First-principles data

Boltzmann equation in PET-MAD, on a structure that the potential relaxed and DFT didn't gives Ba3Cu2Sn2Se8 (space group I-42d) (temperature: 300) an off-diagonal share of the lattice thermal conductivity at 300 K in an MLIP-based BTE calculation of 74.73 %, a 4ph share of the total scattering rate of heat-carrying phonons at 300 K (phonon BTE with an ML potential) of 17.3 %, a cutoff MFP giving half of the total lattice thermal conductivity at 300 K by the BTE with a machine-learned force field of 4.3 nm, a MLIP lattice thermal conductivity in the a direction at 300 K from the phonon BTE of 0.26 W/(m·K), a MLIP-BTE κ_l ∥ b at 300 K of 0.26 W/(m·K) and a phonon thermal conductivity along the c axis at 300 K from the BTE with an ML potential of 0.25 W/(m·K).